Calculated properties

At the r²SCAN level, a dilute F solute on P's site in MoP (space group P-6m2) shows an E_sol at the solubility limit of 3.22 eV.
At the r²SCAN level, dilute-limit Ni incorporation in monoclinic Cu6Sn5 (remark: it replaces Cu) shows an E_sol at the solubility limit of -0.14 eV and a ΔV of -3.9 Å³ per solute atom.
According to r²SCAN, dilute-limit P incorporation in D019 Mn3Sn (remark: it replaces Mn) has an E_sol at the solubility limit of 1.47 eV and a ΔV of 2.2 Å³ per solute atom.
According to r²SCAN, dilute-limit Ge incorporation in tetragonal dinickel boride (space group I4/mcm) (remark: it replaces Ni) has an E_sol at the solubility limit of 1.21 eV and a ΔV of 4.3 Å³ per solute atom.
According to r²SCAN, dilute-limit V incorporation in L12-ordered Mn3Ir (remark: it replaces Mn) has an E_sol at the solubility limit of 0.28 eV, a ΔV of 0.7 Å³ per solute atom and a magnetic moment m of the solute of -2.2 μ_B.
At the r²SCAN level, dilute substitutional B on the N site (B_N) in β-divanadium nitride (space group P-31m) shows an E_sol at the solubility limit of 0.95 eV and a ΔV of 3.1 Å³ per solute atom.
According to r²SCAN, a dilute B solute on Si's site in A15 V3Si (space group Pm-3n) has an E_sol at the solubility limit of 1.84 eV and a ΔV of -6.3 Å³ per solute atom.
At the r²SCAN level, dilute-limit Si incorporation in orthorhombic CaAuIn2 (space group Cmcm) (remark: it replaces In) shows an E_sol at the solubility limit of 0.74 eV and a ΔV of -9.3 Å³ per solute atom.
At the r²SCAN level, dilute-limit Al incorporation in tetragonal V3Au2 (space group I4/mmm) (remark: it replaces V) shows an E_sol at the solubility limit of 0.23 eV and a ΔV of 4.3 Å³ per solute atom.
According to r²SCAN, dilute-limit Sn incorporation in eta-Mo3Fe3N (space group Fd-3m) (remark: it replaces Fe) has an E_sol at the solubility limit of 0.37 eV and a ΔV of 7.3 Å³ per solute atom.
According to r²SCAN, dilute-limit Fe incorporation in orthorhombic TiCoSi (space group Pnma) (remark: it replaces Co) has an E_sol at the solubility limit of 0.26 eV, a ΔV of 0.3 Å³ per solute atom and a magnetic moment m of the solute of -1.1 μ_B.
According to r²SCAN, a dilute Ru solute in Cr3Ge (space group Pm-3n) (remark: it replaces Cr) has an E_sol at the solubility limit of 0.50 eV and a ΔV of 7.2 Å³ per solute atom.
At the r²SCAN level, dilute-limit Si incorporation in B33 titanium nickelide (remark: it replaces Ni) shows an E_sol at the solubility limit of 0.88 eV and a ΔV of 3.0 Å³ per solute atom.
At the r²SCAN level, dilute-limit Mo incorporation in hexagonal Mn3Al9Si (space group P6_3/mmc) (remark: it replaces Mn) shows an E_sol at the solubility limit of 0.87 eV, a ΔV of 9.7 Å³ per solute atom and a magnetic moment m of the solute of 0.1 μ_B.
At the r²SCAN level, dilute-limit Al incorporation in hexagonal Sc3CoGa5 (space group P-62m) (remark: it replaces Ga) shows an E_sol at the solubility limit of -0.14 eV and a ΔV of 0.7 Å³ per solute atom.
At the r²SCAN level, dilute-limit Si incorporation in tetragonal HoMn4Al8 (space group I4/mmm) (remark: it replaces Al) shows an E_sol at the solubility limit of 0.21 eV and a ΔV of -4.6 Å³ per solute atom.